Simulation summary

Au in Im-3m / r2SCAN / unit cell volume (2 atoms) 35.26 Å³
ScMgAu₂Ga₂ intermetallic in No. 164 / r2SCAN / cell volume 107.6 Å³ / number of formula units Z 1
YZn₂ intermetallic in No. 189 / LDA / unit cell volume 160.0 Å³ / number of atoms in the cell 9
strontium zinc platinum oxide Sr₂ZnPtO₆ in No. 14 / r2SCAN / volume of the unit cell 248.4 Å³ / number of formula units Z 2
chromium phosphide Cr₃P in No. 82 / PBEsol / cell volume 359.0 Å³ / number of atoms in the cell 32 / volume per atom 11.22 Å³
barium mercury fluoride BaHg₂F₆ in No. 139 / r2SCAN / unit cell volume (Z = 2) 286.4 Å³
lanthanum iron silicide LaFeSi in No. 129 / r2SCAN / unit cell volume 120.7 Å³ / number of atoms in the cell 6
lithium zinc niobium oxide Li₂ZnNb₄O₁₂ in No. 1 / r2SCAN / unit cell volume (Z = 1) 215.8 Å³ / volume per atom 11.36 Å³
SnGeSe₄ in No. 65 / LAK / unit cell volume 325.1 Å³ / number of formula units Z 2 / volume per atom 27.10 Å³
LaAu4In in F-43m / HSE06 / unit cell volume 510.0 Å³ / number of formula units Z 4
SrBiCoSbO6 in R3 / r2SCAN+U / conventional cell volume (hexagonal axes) 390.9 Å³ / number of formula units Z 3
LiBTe₂ in No. 122 / HSE06 / cell volume 370.2 Å³ / number of atoms in the cell 16 / volume per atom 23.14 Å³
RbPbCl3 in Pnma / r2SCAN+rVV10 / unit cell volume (20 atoms) 597.0 Å³ / volume per atom 29.85 Å³
SrMgC4 in R32 / r2SCAN / unit cell volume (hexagonal axes) 996.8 Å³ / number of atoms in the cell 54 / volume per atom 18.46 Å³
In₂Al₂PSb₃ in No. 156 / BLYP / volume of the conventional unit cell 262.9 Å³ / number of formula units Z 1 / volume per atom 32.87 Å³
barium lanthanum antimonide BaLa₅Sb₃ in No. 139 / PBE / volume of the unit cell (36 atoms) 1247 Å³
MoRu₈ intermetallic in No. 139 / GFN1-xTB (tight binding) / unit cell volume 263.7 Å³ / number of formula units Z 2 / volume per atom 14.65 Å³
1T-tantalum ditelluride in No. 164 / r2SCAN+D4 / unit-cell volume 83.28 Å³ / number of atoms in the cell 3
barium iron oxide Ba₄FeO₅ in No. 129 / r2SCAN+U / unit cell volume (20 atoms) 381.0 Å³
La₁₂Ag₂AuZn₆Al₃ in No. 12 / PET-OMAD-S (machine-learned potential) (remark: doubtful: this method may have relaxed the cell to another structure than the given one) / volume of the conventional unit cell (Z = 2) 1220 Å³
cadmium gallium bismuth oxide Cd₂GaBiO₆ in No. 146 / HSE06 / volume of the unit cell (hexagonal axes) 366.0 Å³ / number of atoms in the cell 30
RuCo2Al3 in P4/mmm / PET-OMat-S (machine-learned potential) / unit cell volume 73.87 Å³ / number of formula units Z 1
K2PdCd2Cl8 in C2/m / r2SCAN / unit-cell volume 668.6 Å³ / number of atoms in the cell 26
AgInAl₃ intermetallic in No. 107 / PET-MAD-S 1.6 (machine-learned potential) / conventional cell volume 195.8 Å³ / number of formula units Z 2 / volume per atom 19.58 Å³
cadmium zinc sulfide Cd₂ZnS₃ in No. 36 / r2SCAN+rVV10 / cell volume (24 atoms) 551.0 Å³
In₆Ga₂TeSe₇ in No. 8 / r2SCAN+D3(BJ) / cell volume 933.3 Å³ / number of formula units Z 2
strontium scandate in No. 40 / r2SCAN / unit-cell volume (Z = 4) 475.9 Å³
Zr₂Tc₃Co intermetallic in No. 166 / r2SCAN / unit-cell volume (hexagonal axes) 293.4 Å³ / number of atoms in the cell 18
gallium aluminum arsenide Ga₃AlAs₄ in No. 156 / SevenNet-0 (machine-learned potential) / unit cell volume 380.0 Å³ / number of formula units Z 2
ε-Ag3Sn in Pmmn / r2SCAN / conventional cell volume 150.5 Å³ / number of atoms in the cell 8
Ni₂GeSi in No. 4 / PBE / volume of the unit cell 99.55 Å³ / number of formula units Z 2 / volume per atom 12.44 Å³
niobium sulfide Nb₉S₈ in No. 1 / PBEsol / unit cell volume (Z = 1) 300.0 Å³